Simulation summary

Calculations on Se5 Tl4 U1 (I4/m, tetragonal) with r2SCAN+rVV10 yield a nearest neighbours (U–Se) of 2.63 Å and a nearest neighbours (Tl–Se) of 3.10 Å.
Calculations on Lu2 O5 Zr1 (Cmcm, orthorhombic) with r2SCAN0 yield a static dielectric constant of 10.8.
With r2SCAN and HSE06, we obtain for Gd2NCl3 (Pbcn) a static dielectric constant of 11.6.
With r2SCAN+rVV10, we obtain for As4 Ba3 Ca3 P2 (P-62m, hexagonal) (absolute temperature 300 K) a lattice thermal conductivity (a) of 1.6 W/(m K), a lattice thermal conductivity (b) of 1.6 W/(m K) and a lattice thermal conductivity (c) of 1.4 W/(m K).
Calculations on In1 N4 Sc3 (C2/c, monoclinic) (+1.5% isotropic strain within the (001) plane) with r2SCAN yield a lattice constant a of 11.29 Å, a lattice constant b of 6.536 Å, a lattice constant c of 5.555 Å, a density of 5.266 g/cm³, a mean distance to the nearest neighbour of 2.249 Å and a shortest distance from N to its first shell of neighbours of 2.224 Å.
Calculations on ε-MoO3 (+3% isotropic strain within the (001) plane) with r2SCAN+rVV10 yield a lowest optical phonon at the zone centre (negative if imaginary) of 102.7 cm⁻¹.
With r2SCAN, we obtain for LiMgPtSb (F-43m) a states at Fermi level with spin-orbit coupling of 0.08 per eV per atom.
Calculations on a La vacancy (V_La) in La1 Mg2 N4 Nb1 (Pmn2_1, orthorhombic) with r2SCAN with HSE06 band edges (remark: further charges may be stable) yield a transition level above valence band (-2/-3) of 1.39 eV and a transition level below conduction band (-2/-3) of 2.12 eV.
Calculations on As1 Mg2 P3 Sn2 (C2, monoclinic) with r2SCAN+rVV10 (remark: without LO-TO splitting) yield a highest zone-center phonon of 362 cm-1.
With r2SCAN+U, we obtain for B4 Fe1 O7 (P2_1/m, monoclinic) a rms displacement along one axis at 0 K (Fe) of 0.041 Å, a rms displacement along one axis at 0 K (B) of 0.048 Å and a rms displacement along one axis at 0 K (O) of 0.048 Å.
Calculations on Li4 P2 Ra1 (R-3m, rhombohedral) with r2SCAN yield a nearest neighbours (Li–P) of 2.54 Å and a nearest neighbours (Ra–P) of 3.46 Å.
As measured, unstrained Si (4H, P63/mmc) has an optical gap of 1.2 eV (single crystal). Calculations on hexagonal diamond Si (+1% [0001] uniaxial strain, lateral dimensions fixed) with HSE12 yield a theoretical band gap of 1.28 eV.